ordered PbS$_{0.5}$Se$_{0.5}$ in P4/mmm, #123 / LDA / volume of the conventional unit cell (4 atoms): 104.9 Å³